Simulation summary

[r²SCAN] lanthanum iridium germanide La2IrGe3 (P6/mmm): L* (CIELAB colour) = 75, a* value = 1, b* = 6, chroma C* = 6
[r²SCAN+rVV10] Pd(111) in contact with LaAlO3(11−20) (remark: this method failed a lab check: a work of adhesion's change between two substrates): reversible work per unit area to separate the interface into two free surfaces = 1.37 J m⁻², work of adhesion Wad (at most 2γ_metal) = 1.37 J m⁻², wetting angle = 106 °
[r²SCAN] intermetallic Ti5Sn3 (P6_3/mcm), T = 300 K: third-order force as a percentage of the second-order force for classical thermal displacements = 14, four-phonon percentage of the total scattering rate of heat-carrying phonons = 7, coherence contribution to lattice thermal conductivity in percent = 4
[r²SCAN+rVV10] Th(NO3)2(OH)2·2H2O (C2/c): root mean square displacement (RMSD) of H along the crystallographic a axis at 298 K = 0.161 Å, rms vibrational amplitude of H in the b direction at 298 K = 0.179 Å, rms displacement of H along c at 298 K = 0.201 Å, root mean square displacement (RMSD) of O along the crystallographic a axis at 298 K = 0.116 Å, rms vibrational amplitude of O in the b direction at 298 K = 0.130 Å, rms displacement of O along c at 298 K = 0.148 Å
[r²SCAN with the coupling to phonons] holmium iridium silicide Ho2Ir2Si (C2/c): γ (r2SCAN) = 14.11 mJ/(mol K²)
[r²SCAN+rVV10 with HSE06 band edges] mercury zinc selenide HgZnSe2 (I-42d), nickel-for-zinc substitution: E_ZPL (electron capture, initial charge +1) = 0.78 eV, relaxation energy for electron capture in charge state +1 = 0.21 eV, mean phonon energy ħω for electron capture at q = +1 = 18 meV, lower limit on the Huang–Rhys factor for electron capture by a center of charge +1 = 12.1, classical electron capture barrier for charge state +1 = 0.37 eV, vertical emission energy for radiative electron capture by the +1 state = 0.56 eV
[r²SCAN] intermetallic Ca6PtAu (Amm2): bulk modulus B0 = 28 GPa
[r²SCAN] lithium manganese protactinium selenide Li3Mn2PaSe6 (C2/m): centroid of the occupied Se 4p PDOS (E_VBM = 0) = -2.51 eV